First-principles data

- HfTi2Pt4Sb4 [C2]: AM05 (remark: doubtful: it includes the strain energy of another functional's geometry) energy relative to the I-42m ordering -2.617 meV per atom
- Cu2CdSnTe4 [Aem2]: LDA (remark: doubtful: it includes the strain energy of another functional's geometry) energy relative to the I-42m ordering 48.19 meV per atom